Computed values

We ran HSE06 on Nb2CN [Cmc21] and found that its calculated band-gap energy is 0.00 eV. We ran r2SCAN on CuAlTeS [#24] and found that its V/N is 22.6 Å³/atom. We ran vdW-DF3-opt2 on 2H-SnS2 and found that its calculated band-gap energy is 1.12 eV. Measurements on SnS2 (P-3m1) find a band gap of 2.2 eV (2H, indirect). We ran SCAN+rVV10 on Tl2VClF5 [I4mm] and found that its density of electronic states g(E) within roughly 0.4 eV on either side of the Fermi level is 0.310 states/eV per atom, its spin polarization near EF is 100 % and its highest spin magnetic moment among all atomic sites is 1.011 μB. We ran r2SCAN+D3(BJ)-ATM on LiVO3 [#8] and found that its lowest ω_opt(Γ) (< 0 if imaginary) is 16.84 1/cm, its average ε∞ is 2.818 and its directionally averaged long-wavelength refractive index is 1.679. We ran r2SCAN+U+rVV10 on C14H18N2Ni2O14 [#2] and found that its size of the Ni NMR quadrupolar coupling CQ is 14.9 MHz and its highest pure quadrupole resonance frequency of nickel is 7.44 MHz. We ran r2SCAN on DyBi2O4Cl [P4/mmm] (remark: 4f levels left out) and found that its pressure derivative of the band gap is -20.2 meV/GPa, its calculated dE_g/d ln V is 1.42 eV, its calculated hydrostatic deformation potential of the lowest direct gap (dE/d ln V) is 2.24 eV and its incompressibility K is 70.2 GPa. We ran r2SCAN on Mg2InGa [#123] and found that its absorptive part of the interband relative permittivity at 3 eV is 9.7 and its absorptive part of the interband relative permittivity at 5 eV is 1.5. We ran HSE06 on LiTlUBr6 [#163] and found that its calculated band-gap energy is 2.77 eV. We ran r2SCAN on Y2MgFe2 [#127] and found that its lightness (L*) is 78, its CIELAB a* is 2, its yellowness (b*) is 0.00 and its chroma (C*ab) is 2. When a Ta monovacancy (VTa) in Ta2RuPtSn2 [#122] (in the growth that favours it most) is calculated with r2SCAN with HSE06 band edges, the formation energy with the Fermi level at midgap is 2.86 eV. We ran r2SCAN on Ca2PdPt3Ge4 [#115] and found that its Pd 4d orbital occupancy per atom is 9.3, its occupied Pd 4d band centre relative to EF is -3.59 eV, its Pt 5d orbital occupancy per atom is 9.0, its occupied Pt 5d band centre relative to EF is -4.00 eV, its Ge 4s orbital occupancy per atom is 1.5 and its occupied Ge 4s band centre relative to EF is -9.14 eV. We ran HSE06+D3(BJ) on Co2Te [Cmcm] and found that its calculated band-gap energy is 0.00 eV. We ran CHGNet 0.3.0 (machine-learned potential) on PbMoF6 [#148] and found that its elastic constant C44 is 18.76 GPa, its VRH Poisson's ratio is 0.134, its polycrystalline longitudinal sound velocity is 2.359 km/s, its isotropic aggregate VS is 1.534 km/s and its elastic-constant Debye temperature TD is 191.8 K. We ran r2SCAN+rVV10 on HgOsCl6 [C2/c] and found that its largest on-site spin moment (sphere-integrated) is 1.12 μB and its total energy of the lowest non-AM ordering minus that of the lowest AM ordering is -5.2 meV per magnetic atom. We ran r2SCAN+U shifted to the HSE06 gap on alluaudite-like NaCo3(HPO4)2(PO4) and found that its refractive index in the long-wavelength limit is 1.69, its optical permittivity ε_opt is 2.86, its refractive index at 589 nm is 1.71, its long-wavelength Δn is 0.041, its Δn at 589 nm is 0.042 and its Abbe no. is 61. We ran r2SCAN on the (001) surface of Zn5SeS4 [I-4m2] (ending in half a plane of Zn over S, Zn and Se, from the bulk band edges) and found that its surface ionization potential is 5.74 eV. We ran HSE06 on Cd2HgZn3Te6 [P3m1] and found that its calculated direct band gap is 1.224 eV. We ran r2SCAN+rVV10 on Zn2In2S5 [#186] and found that its pressure derivative of the band gap is 95.5 meV/GPa, its calculated dE_g/d ln V is -6.00 eV, its calculated hydrostatic deformation potential of the lowest direct gap (dE/d ln V) is -6.00 eV and its incompressibility K is 62.8 GPa. When AgZnGaF6 [P-31c] is calculated with r2SCAN, the valence-band hole effective mass within the ab plane is 6.5 m_0 and the hole effective mass along the c axis is 4.2 m_0. We ran HSE06 on K3LiNp2Te6 [#12] and found that its calculated band-gap energy is 1.65 eV. We ran r2SCAN with spin–orbit coupling on electrons as charge carriers in Cu2GeO3 [#9] (remark: The undoped crystal's own electrons and holes change the coefficient by 10 μV/K or more up to 10¹⁸ per cm³ at 300 K, up to 10¹⁹ at 600 K and up to 10²⁰ at 900 K, and the second set's often at heavier doping and lower temperature too. Those values hang on the gap, and on giving electrons and holes the same relaxation time. r2SCAN usually makes a gap too narrow. HSE06 gives these bands a gap of 1.53 eV) and found that its maximum power factor divided by relaxation time at 300 K is 3.7 ×10¹⁰ W/(m K² s), its maximum power factor divided by relaxation time at 600 K is 10 ×10¹⁰ W/(m K² s) and its maximum power factor divided by relaxation time at 900 K is 18 ×10¹⁰ W/(m K² s). We ran r2SCAN on Cu3GaSe4 [Pmn21] and found that its transport spin polarisation Pt (negative for minority spin) is 0.00 %, its lowest plasma frequency ωp along any direction is 2.54 eV, its maximum directional plasma frequency ωp,max is 3.15 eV, its bulk resistivity times mean free path, ρ0λ is 20.2 10⁻¹⁶ Ω m², its resistivity–mean free path product along the most favorable axis is 16.5 10⁻¹⁶ Ω m² and its ρλ along the worst axis is 26.7 10⁻¹⁶ Ω m². We ran r2SCAN on ScHfAl [P4/nmm] and found that its V/N is 22.0 Å³/atom.